Calculated properties

Formula & Symmetry & System & Method & Maximum PF/τ at 300 K [×10¹⁰ W/(m K² s)] & Maximum PF/τ at 600 K [×10¹⁰ W/(m K² s)] & Maximum PF/τ at 900 K [×10¹⁰ W/(m K² s)] \\
\hline
Pd$_2$Ni$_2$Zr$_3$Sb$_4$ & Pm, #6 & conduction electrons & HSE06 + SOC & 2.0 & 4.8 & 5.6 \\